Simulation summary

When hexagonal CuGe₂La₂Rh in P6̄m2 is calculated with DFT-r2SCAN, the volume of the unit cell is 134.2 Å³ and the number of formula units Z is 1.
We ran DFT-PBEsol on cubic CHfRu₆Ti in F4̄3m and found that its volume of the unit cell (36 atoms) is 483.2 Å³ and its volume per atom is 13.42 Å³.
When zincblende TeZn is calculated with SevenNet-l3i5 (machine-learned potential), the volume of the unit cell is 236.7 Å³ and the number of formula units Z is 4.
When body-centered cubic V is calculated with DFT-PBE, the volume of the unit cell is 27.07 Å³ and the number of atoms in the cell is 2.
When tetragonal GeO₄Ti in P4̄2₁m is calculated with AM05, the volume of the unit cell is 120.8 Å³ and the number of formula units Z is 2.
We ran r²SCAN+rVV10 on hexagonal BaN₄P₂ in P6₃22 and found that its volume of the unit cell (14 atoms) is 183.4 Å³.
When tetragonal Co₂Lu₃Zn in P4/mmm is calculated with DFT-r2SCAN, the volume of the unit cell is 112.3 Å³ and the number of atoms in the cell is 6.
We ran DFT-PBEsol on orthorhombic LaNNi₂P in Cmcm and found that its volume of the unit cell is 267.4 Å³ and its number of formula units Z is 4.
We ran AM05 on ZnCd5SnO8 in Immm and found that its volume of the unit cell (30 atoms) is 400.4 Å³.
When Fe3N in C2221 is calculated with DFT-r2SCAN, the volume of the unit cell (Z = 4) is 167.5 Å³ and the volume per atom is 10.47 Å³.
We ran DFT-PBEsol on villiaumite (FNa) and found that its volume of the unit cell is 99.40 Å³, its number of formula units Z is 4 and its volume per atom is 12.43 Å³.
When tetragonal Er₂InOSc in P4/mmm is calculated with HSEsol (remark: doubtful), the volume of the unit cell (Z = 1) is 96.51 Å³.
We ran PBE+D4 on beta-AuCd and found that its volume of the unit cell is 37.25 Å³ and its number of formula units Z is 1.
We ran rev-vdW-DF2 on AgGaTe2 in R3m and found that its volume of the unit cell (hexagonal axes) is 304.2 Å³ and its number of atoms in the cell is 12.
We ran rVV10 on tetragonal ordered Ta₀.₅Nb₁.₅Se in P4mm and found that its volume of the unit cell is 118.7 Å³, its number of atoms in the cell is 6 and its volume per atom is 19.79 Å³.
When monoclinic MgO₄Zn₃ in Pm is calculated with PET-MAD-S 1.6 (machine-learned potential), the volume of the unit cell is 94.45 Å³ and the number of formula units Z is 1.
When hexagonal InZr₅ in P6̄2m is calculated with DFT-r2SCAN, the volume of the unit cell (6 atoms) is 138.1 Å³.
When Co2Ni3PtSi6 in Pm is calculated with PET-OMat-S (machine-learned potential), the volume of the unit cell (Z = 1) is 144.7 Å³ and the volume per atom is 12.06 Å³.
When trigonal AlGeTe₃ in P3̄1m is calculated with r²SCAN+D3(BJ), the volume of the unit cell is 297.4 Å³ and the number of atoms in the cell is 10.
We ran DFT-r2SCAN on tetragonal H₃Li₂Pd₂ in P4/mmm and found that its volume of the unit cell is 62.16 Å³ and its number of formula units Z is 1.
We ran DFT-r2SCAN on cubic MgO₆Pb₂Te in Fm3̄m and found that its volume of the unit cell is 509.2 Å³, its number of atoms in the cell is 40 and its volume per atom is 12.73 Å³.
We ran PET-OMat-S+D3(BJ) (machine-learned potential) on tetragonal AgCu₂PS₄ in I4̄2m and found that its volume of the unit cell (16 atoms) is 286.8 Å³.
When tetragonal AlAu₂CaGa in I4̄m2 is calculated with DFT-PBEsol, the volume of the unit cell (10 atoms) is 199.4 Å³ and the volume per atom is 19.94 Å³.
When tetragonal Ni₆PtRh in P4/mmm is calculated with DFT-r2SCAN, the volume of the unit cell is 93.84 Å³ and the number of atoms in the cell is 8.
When rhombohedral PbSi₂Sn in R3m is calculated with DFT-PBEsol, the volume of the unit cell (hexagonal axes, 24 atoms) is 672.8 Å³ and the volume per atom is 28.03 Å³.
When hexagonal AsTi in P6₃/mmc is calculated with DFT-PBEsol, the volume of the unit cell is 134.1 Å³, the number of formula units Z is 4 and the volume per atom is 16.77 Å³.
When Ga4Sb3As in P-43m is calculated with DFT-PBEsol, the volume of the unit cell is 216.4 Å³, the number of formula units Z is 1 and the volume per atom is 27.05 Å³.
We ran DFT-PBE on Mg3ZnN in Pm-3m and found that its volume of the unit cell (5 atoms) is 78.89 Å³ and its volume per atom is 15.78 Å³.
When InAu2Sb in P-6m2 is calculated with SevenNet-0 (machine-learned potential), the volume of the unit cell is 95.12 Å³ and the number of atoms in the cell is 4.
When rhombohedral Na₇O₆Ta in R3 is calculated with MACE-MPA-0 (machine-learned potential), the volume of the unit cell (hexagonal axes, 42 atoms) is 571.1 Å³.
We ran rigid-ion Morse (force field) on argutite (GeO₂) and found that its volume of the unit cell is 56.42 Å³ and its number of formula units Z is 2.
We ran DFT-PBE on Ni2CuSn in Ama2 and found that its volume of the unit cell is 217.5 Å³ and its number of atoms in the cell is 16.